Simulation summary

| crystal | symmetry | system | functional | remark | result |
|---|---|---|---|---|---|
| intermetallic Cu$_{6}$InSn | P4/mmm, tetragonal | periodic 1/1 multilayer | r²SCAN | - | DOS near E$_{F}$ (about ±0.4 eV) 0.270 states/eV per atom |
| AlGa$_{4}$N$_{2}$As$_{3}$ | R3m, rhombohedral | +1% (0001) biaxial strain | PET-OMat-S (machine-learned potential) | - | lowest ω$_{opt}$(Γ) (< 0 if imaginary) 44.22 cm⁻¹ |
| rubidium lithium uranium sulfide RbLiUS$_{3}$ | Cmcm, orthorhombic | - | r2SCAN+rVV10 shifted to the HSE06 gap | - | refractive index for 589 nm light polarised parallel to the a-axis 2.29; n$_{b}$(589 nm) 2.05; refractive index for 589 nm light polarised parallel to the c-axis 2.30 |
| tetragonal iron hemiboride | I4/mcm, tetragonal | gallium dissolved at low concentration | r²SCAN | it replaces Fe; with a chemical potential of -0.19 eV for the replaced atom | enthalpy of solution from the pure element 0.80 eV |
| intermetallic Y$_{4}$RhPt$_{3}$ | Pmm2, orthorhombic | - | r²SCAN | - | stiffness matrix element C$_{44}$ 49.2 GPa; stiffness matrix element C$_{55}$ 29.2 GPa; stiffness matrix element C$_{66}$ 43.6 GPa |
| La$_{4}$Ba$_{2}$As$_{3}$N$_{2}$ | I4/mmm, tetragonal | Va$_\text{La}^{0}$ defect, 33-atom supercell | TASK | - | DOS near E$_{F}$ (about ±0.4 eV) 0.006 states/eV per atom |
| sodium gold iodide NaAuI$_{2}$ | R$\bar{3}$m, rhombohedral | - | r2SCAN shifted to the HSE06 gap+SOC | - | n$_{∞}$ 1.91; electronic contribution to the dielectric constant 3.67; refractive index at 589 nm 1.98; long-wavelength refractive-index anisotropy 0.391; double refraction for 589 nm light 0.446; reciprocal dispersive power 20 |
| intermetallic Ti$_{2}$AgIn$_{3}$ | P4/mmm, tetragonal | - | r²SCAN | - | stiffness matrix element C$_{11}$ 169 GPa; stiffness matrix element C$_{12}$ 45.3 GPa; stiffness matrix element C$_{13}$ 66.6 GPa; stiffness matrix element C$_{33}$ 112 GPa; stiffness matrix element C$_{44}$ 54.9 GPa; stiffness matrix element C$_{66}$ 37.0 GPa |
| hafnium titanium oxide HfTi$_{3}$O$_{5}$ | P3, trigonal | - | r2SCAN+U | - | ρ 6.45 g/cm^3; decomposition energy ΔE$_{d}$ (compound minus competing phases) 165 meV atom⁻¹; DOS(E$_{F}$) 0.10 per eV per atom |
| NiPS | Pbcn, orthorhombic | - | r2SCAN+rVV10 | - | occupation n_3d per Ni atom 8.8; occupied Ni 3d band centre relative to the VBM -1.84 eV; occupation n_3p per P atom 3.3; occupied P 3p band centre relative to the VBM -4.82 eV; occupation n_3p per S atom 4.5; occupied S 3p band centre relative to the VBM -4.23 eV |
| gold tin arsenide Au$_{5}$SnAs$_{2}$ | Immm, orthorhombic | - | HSE12s | - | atomic volume 20 Å³ per atom |
| HfSeS | P3m1 | - | r2SCAN+rVV10 | - | average phonon frequency of the Hf atoms 111 cm⁻¹; average phonon frequency of the Se atoms 160 cm⁻¹; average phonon frequency of the S atoms 260 cm⁻¹ |
| ZrAsSe | Immm | - | r²SCAN | - | absolute value of the nuclear quadrupole coupling constant of arsenic 158 MHz; highest As NQR frequency 81.0 MHz; main component V$_{zz}$ of the EFG tensor at Se 0.92 ×10²¹ V/m²; selenium electric field gradient (EFG) asymmetry parameter 0.67 |
| amorphous Ge23Sn14Si6Te57 | - | - | r2SCAN with HSE06's shift | a learned potential made the glass | refractive index at 1550 nm 4.490 |
| indium zirconium selenide In$_{2}$ZrSe$_{3}$ | P2$_{1}$/m, monoclinic | Sb$_\text{Se}$ defect (3-fold site), on 1 of 12 sublattice sites | r2SCAN+rVV10 | - | cell parameter a 7.787 Å; b 3.896 Å; unit-cell edge length c 10.62 Å; doped-site bond distance d$_{avg}$, averaged over the 3 nearest neighbours 2.940 Å; relative change in volume per atom -1.248 % |
| Ti$_{5}$Ge$_{3}$N | P6$_{3}$/mcm, hexagonal | - | r²SCAN | - | Ti 3d PDOS at E$_{F}$ (states/eV/Ti atom) 0.81; Ge 4s PDOS at E$_{F}$ (states/eV/Ge atom) 0.004; Ge 4p PDOS at E$_{F}$ (states/eV/Ge atom) 0.084; N 2p PDOS at E$_{F}$ (states/eV/N atom) 0.071 |
| cesium rubidium strontium arsenide CsRbSr$_{2}$As$_{2}$ | P4mm, tetragonal | - | PBEsol+D3 | - | formation energy per atom -1.0 eV/atom |
| ruthenium/silicon(110) | - | - | r²SCAN | - | interface energy -0.03 J/m^2 |
| C$_{14}$H$_{6}$BiClN$_{2}$O$_{4}$ | P$\bar{1}$, triclinic | - | r2SCAN+rVV10 | - | occupation n_3p per Cl atom 5.5; occupied Cl 3p band centre relative to the VBM -1.50 eV |
| strontium rhodium ruthenium oxide Sr$_{2}$RhRuO$_{8}$ | P1, triclinic | - | r2SCAN shifted to the HSE06 gap | - | n$_{∞}$ 2.83; electronic contribution to the dielectric constant 8.03; refractive index at 589 nm 3.03; long-wavelength refractive-index anisotropy 1.123; double refraction for 589 nm light 1.207; threshold energy for direct absorption of 1 per micrometer 1.49 eV |
| MgY2HfO6 | P21/c | - | GGA-PBEsol | - | bulk modulus K 157 GPa |
| lithium radium antimonide Li$_{4}$RaSb$_{2}$ | R$\bar{3}$m, rhombohedral | - | HSE | - | lowest ω$_{opt}$(Γ) (< 0 if imaginary) 59.81 cm⁻¹ |
| thulium pentaphosphide (TmP$_{5}$) | P2$_{1}$/m, monoclinic | - | r2SCAN+SOC | The undoped crystal's own electrons and holes change the coefficient by 10 μV/K or more up to 10¹⁹ per cm³ at 600 K and up to 10²⁰ at 900 K, and the second set's often at heavier doping and lower temperature too. Those values, of which some even have their sign reversed, hang on the gap, and on giving electrons and holes the same relaxation time. r2SCAN usually makes a gap too narrow. In the DFT code and without spin-orbit coupling, HSE06 gives these bands a gap of 0.69 eV | relaxation-time-normalized electrical conductivity of the undoped crystal along its most conductive axis at 300 K 0.0036 ×10¹⁸ per Ω m s; relaxation-time-normalized electrical conductivity of the undoped crystal along its most conductive axis at 600 K 0.23 ×10¹⁸ per Ω m s; relaxation-time-normalized electrical conductivity of the undoped crystal along its most conductive axis at 900 K 1.2 ×10¹⁸ per Ω m s; undoped electrical conductivity over relaxation time along the second principal axis at 300 K 0.0025 ×10¹⁸ per Ω m s; undoped electrical conductivity over relaxation time along the second principal axis at 600 K 0.15 ×10¹⁸ per Ω m s; undoped electrical conductivity over relaxation time along the second principal axis at 900 K 0.74 ×10¹⁸ per Ω m s |
| barium iridium germanide BaIr$_{2}$Ge$_{2}$ | P2$_{1}$/c, monoclinic | - | r²SCAN | - | worst-axis ρ$_{0λ}$ 70.9 ×10⁻¹⁶ Ω m² |